Ti4CoNi3 (space group No. 51) | r²SCAN | volume magnetization μ_0M 0.14 T | electron spin polarisation at ε_F 21 %
La6Ge2AsSe3 (space group No. 12) | r2SCAN+rVV10 | elastic modulus c11 150 GPa | elastic modulus c12 23.8 GPa | elastic modulus c13 27.1 GPa | elastic modulus c22 120 GPa | elastic modulus c23 61.4 GPa | elastic modulus c33 113 GPa